Computed values

Q: What does r²SCAN give for AlCo3 [R-3m]?
A: The ρ_calc is 7.475 g cm⁻³, the mean nearest-neighbour distance is 2.499 angstrom, the lattice constant a is 5.015 angstrom, the lattice parameter c is 18.70 angstrom and the average Al-site bond length (12 nearest neighbors) is 2.522 angstrom.

Q: What does HSE06 give for Zn_Ga in β-gallium oxide?
A: The spin magnetic moment in the +1 charge state is 2 μ_B, the spin magnetic moment in the 0 charge state is 1 μ_B and the spin magnetic moment in the -1 charge state is 0 μ_B.

Task: estimate the r2SCAN + SOC result for SrSc2Si3O10 [P21/m, #11].
Answer: valence-band spin splitting 0.00 meV, α (VB spin splitting) 0.00 eV Å, conduction-band spin splitting Δ_c 0.00 meV and spin-splitting strength α in the conduction band 0.00 eV Å

Task: estimate the PET-OMat-S (machine-learned potential) result for InGaSb2 [P-4m2, #115].
Answer: lowest zone-center optical phonon frequency (negative if imaginary) 36.25 1/cm

Task: estimate the HSE06 result for Zn on Al's site next to Zr on Al's site in α-Al2O3 [R-3c].
Answer: binding energy for Zn_Al^• + Zr_Al^• -> (Zn_Al–Zr_Al)^•• (positive = bound) -0.17 eV, binding energy for Zn_Al^× + Zr_Al^• -> (Zn_Al–Zr_Al)^• (positive = bound) 0.28 eV, binding energy for Zn_Al′ + Zr_Al^• -> (Zn_Al–Zr_Al)^× (positive = bound) 0.72 eV and binding energy for Zn_Al′ + Zr_Al^× -> (Zn_Al–Zr_Al)′ (positive = bound) 0.23 eV

Task: estimate the r2SCAN with HSE06 band edges result for Mg_i in Mg3HgS4 [Pmn21, #31] (in the growth that favours it most) (remark: further charges may be stable).
Answer: defect formation enthalpy with the Fermi energy at midgap 1.89 eV

Q: What does r²SCAN give for Sr5AgAu [P21/m, #11]?
A: The distance to the convex hull is 39 meV atom⁻¹, the cohesion energy is 2.48 eV atom⁻¹, the ρ_calc is 4.23 g cm⁻³ and the formation energy with SOC is -0.305 eV atom⁻¹.

Task: estimate the HSE06 result for Ag2NiScF7 [Imm2].
Answer: ε_∞ 2.47, index of refraction 1.57, linear birefringence 0.020, normal-incidence reflectivity from ε_∞ 0.049 and electronic polarisability 11.9 Å³ per formula unit

Task: estimate the r²SCAN result for Bi3NF6 [Pbcm, #57].
Answer: formation energy -2.02 eV atom⁻¹

Q: What does r²SCAN give for the interface between YGe and SiGe(001)?
A: The interfacial energy is 0.811 J m-2.

Task: estimate the r2SCAN + SOC result for electrons in Ag2Ga2Te3Se [C2] (remark: The undoped crystal's own electrons and holes change the coefficient by 10 μV/K or more up to 10¹⁸ per cm³ at 900 K, and the second set's often at heavier doping and lower temperature too. Those values hang on the gap, and on giving electrons and holes the same relaxation time. r2SCAN usually makes a gap too narrow. HSE06 gives these bands a gap of 1.11 eV).
Answer: thermoelectric power at 900 K and a carrier density of 1e+18 cm⁻³ -329 μV K⁻¹, thermoelectric power at 900 K and a carrier density of 1e+19 cm⁻³ -173 μV K⁻¹ and thermoelectric power at 900 K and a carrier density of 1e+20 cm⁻³ -98 μV K⁻¹

Task: estimate the HSE06 result for SrCa(O2)2 [C2, #5].
Answer: ε_∞ 2.94, index of refraction 1.71, linear birefringence 0.146, normal-incidence reflectivity from ε_∞ 0.069 and electronic polarisability 7.79 Å³ per formula unit